Computed values

Mg1 Te2 Zn1 [R3m, rhombohedral] | DFT-r2SCAN | refractive indices for light polarised (across c): 2.533 | refractive indices for light polarised (along c): 2.480
CaP [P-62m] | DFT-r2SCAN | refractive indices for light polarised (across c): 2.467 | refractive indices for light polarised (along c): 3.105
Cd1 Hg2 Mg1 S4 [I-42m, tetragonal] | r2SCAN and r2SCAN+rVV10 | refractive indices for light polarised (across c): 2.513 | refractive indices for light polarised (along c): 2.464
Ba3 O7 Ti2 [Fmm2, orthorhombic] | DFT-r2SCAN | refractive indices for light polarised (along a): 2.230 | refractive indices for light polarised (along b): 2.209 | refractive indices for light polarised (along c): 2.183
Ag2 Mg1 Si1 Te4 [I-42m, tetragonal] | r2SCAN and r2SCAN+rVV10 | refractive indices for light polarised (across c): 2.772 | refractive indices for light polarised (along c): 2.932
Ag2ScInS4 [I-4] | DFT-r2SCAN | refractive indices for light polarised (across c): 2.454 | refractive indices for light polarised (along c): 2.445
O26 Si4 Sr3 Ta6 [P-62m, hexagonal] | DFT-r2SCAN | refractive indices for light polarised (across c): 1.887 | refractive indices for light polarised (along c): 2.045
Ba2 Ge1 S5 [Cm, monoclinic] | DFT-r2SCAN | refractive indices for light polarised (at θ = 68° from z and φ = 0° from x): 2.193 | refractive indices for light polarised (at θ = 22° from z and φ = 180° from x): 2.238 | refractive indices for light polarised (along b): 2.254